[PBE+D3(BJ)] Ga2NP in P-6m2: cell volume = 78.14 Å³, number of atoms in the cell = 4, volume per atom = 19.53 Å³
[SevenNet-0 (machine-learned potential)] VMn₂Si in P4/mmm: cell volume (Z = 1) = 45.82 Å³
[rVV10] TlHTe in P-1 (remark: doubtful: it relaxed to a cell whose proportions differ from the given one's by over 8%): cell volume = 179.7 Å³, number of atoms in the cell = 6, volume per atom = 29.95 Å³
[r²SCAN] chalcopyrite LiInTe₂ in I4̄2d: cell volume (Z = 4) = 534.1 Å³
[GGA-PBE] AlB2-type NbB2 in P6/mmm: cell volume (Z = 1) = 27.70 Å³
[HSE] Ag₅Au₃ in P2/m: cell volume (8 atoms) = 140.8 Å³, volume per atom = 17.60 Å³
[r²SCAN] Hf2NiPt in P21/m: cell volume (Z = 2) = 139.2 Å³, volume per atom = 17.40 Å³
[r²SCAN] Rb6BaSnNb6O21 in R3: cell volume (hexagonal axes) = 1428 Å³, number of atoms in the cell = 105